Calculated properties

r2SCAN run on Cu₂KCs₃F₉ [P3̄m1, no. 164] finished: energy separation to the next valence band of the same spin = 0.97 eV
r2SCAN run on Cu₂Ca₃SrO₆ [Cm, no. 8] finished: energy separation to the next valence band of the same spin = 0.12 eV
r2SCAN run on MnTiVSe2S2 [Cm] finished: energy separation to the next valence band of the same spin = 0.08 eV
r2SCAN+rVV10 run on Pu₂Tl₃LiS₆ [C2/m, no. 12] finished: energy separation to the next valence band of the same spin = 0.24 eV